Simulation summary

rhombohedral B₁₃Ge₂ (R3̄m) by PET-OMAD-S (machine-learned potential) → conventional cell volume (hexagonal axes) 419.9 Å³, number of formula units Z 3, volume per atom 9.331 Å³
monoclinic Be₇HgPo₄Te₄ (C2) by DFT-r2SCAN → conventional cell volume 809.3 Å³, number of formula units Z 2